DFT results

PBEsol+DMFT gives Ni₂Co₅Fe₂Si (P4/mmm) a maximum dynamically screened moment of a d shell in the paramagnetic state of 1.180 Bohr magnetons, a maximum short-time (τ = 0) d-shell moment of 2.110 Bohr magnetons and a ratio of the quasiparticle effective mass to the band mass of 2.155.